Calculated properties

NH₄NaS in R3̄m, no. 166 / r2SCAN+rVV10 / ⟨V_Bader⟩(Na): 11.0 Å^3 / ⟨V_Bader⟩(N): 16.9 Å^3 / ⟨V_Bader⟩(H): 2.7 Å^3 / ⟨V_Bader⟩(S): 42.7 Å^3
TiAuGa₂ in Cmcm, no. 63 / r2SCAN / ⟨V_Bader⟩(Ti): 11.2 Å^3 / ⟨V_Bader⟩(Au): 21.9 Å^3 / ⟨V_Bader⟩(Ga): 16.1 Å^3
MgMn5Ti(PO4)6 in P1 / r2SCAN+U / ⟨V_Bader⟩(Mg): 4.8 Å^3 / ⟨V_Bader⟩(Mn): 10.3 Å^3 / ⟨V_Bader⟩(Ti): 6.9 Å^3 / ⟨V_Bader⟩(P): 2.8 Å^3 / ⟨V_Bader⟩(O): 15.9 Å^3
CuAg2 in I4/mmm / r2SCAN / ⟨V_Bader⟩(Cu): 12.3 Å^3 / ⟨V_Bader⟩(Ag): 16.9 Å^3
Ca₆Au₅ in Immm, no. 71 / r2SCAN / ⟨V_Bader⟩(Ca): 15.1 Å^3 / ⟨V_Bader⟩(Au): 38.0 Å^3
Hf₂ZrNiPd₃As₄ in Pm, no. 6 / r2SCAN / ⟨V_Bader⟩(Hf): 13.7 Å^3 / ⟨V_Bader⟩(Zr): 13.8 Å^3 / ⟨V_Bader⟩(Ni): 13.0 Å^3 / ⟨V_Bader⟩(Pd): 18.3 Å^3 / ⟨V_Bader⟩(As): 21.0 Å^3
RbPaAs₂O₆ in R3̄, no. 148 / r2SCAN / ⟨V_Bader⟩(Rb): 26.1 Å^3 / ⟨V_Bader⟩(Pa): 16.1 Å^3 / ⟨V_Bader⟩(As): 18.0 Å^3 / ⟨V_Bader⟩(O): 17.0 Å^3
PuHgInSb in Pmmm / r2SCAN+rVV10 / ⟨V_Bader⟩(Pu): 22.0 Å^3 / ⟨V_Bader⟩(Hg): 25.6 Å^3 / ⟨V_Bader⟩(In): 23.0 Å^3 / ⟨V_Bader⟩(Sb): 28.7 Å^3
Tl₂CeNp₂S₆ in C2/m, no. 12 / r2SCAN+rVV10 / ⟨V_Bader⟩(Tl): 32.1 Å^3 / ⟨V_Bader⟩(Ce): 19.2 Å^3 / ⟨V_Bader⟩(Np): 20.5 Å^3 / ⟨V_Bader⟩(S): 31.1 Å^3
MnCo₂Ru in P4/mmm, no. 123 / r2SCAN / ⟨V_Bader⟩(Mn): 10.4 Å^3 / ⟨V_Bader⟩(Co): 11.5 Å^3 / ⟨V_Bader⟩(Ru): 15.9 Å^3
U₂ClF₆ in C2/m, no. 12 / r2SCAN+U / ⟨V_Bader⟩(U): 17.2 Å^3 / ⟨V_Bader⟩(Cl): 29.1 Å^3 / ⟨V_Bader⟩(F): 13.4 Å^3
ThSb in Fm3̄m, no. 225 / r2SCAN+rVV10 / ⟨V_Bader⟩(Th): 25.6 Å^3 / ⟨V_Bader⟩(Sb): 38.4 Å^3
Ta2NbAl2 in P4/mbm / r2SCAN / ⟨V_Bader⟩(Ta): 19.6 Å^3 / ⟨V_Bader⟩(Nb): 17.8 Å^3 / ⟨V_Bader⟩(Al): 12.8 Å^3
Rh₆GaAl₅ in Cmmm, no. 65 / r2SCAN / ⟨V_Bader⟩(Rh): 20.5 Å^3 / ⟨V_Bader⟩(Ga): 10.8 Å^3 / ⟨V_Bader⟩(Al): 5.0 Å^3
CaLaON in P4/mmm / r2SCAN / ⟨V_Bader⟩(Ca): 12.8 Å^3 / ⟨V_Bader⟩(La): 19.2 Å^3 / ⟨V_Bader⟩(O): 16.9 Å^3 / ⟨V_Bader⟩(N): 17.6 Å^3
KNaTl₂O₂ in Cm, no. 8 / r2SCAN / ⟨V_Bader⟩(K): 19.8 Å^3 / ⟨V_Bader⟩(Na): 10.5 Å^3 / ⟨V_Bader⟩(Tl): 34.9 Å^3 / ⟨V_Bader⟩(O): 16.0 Å^3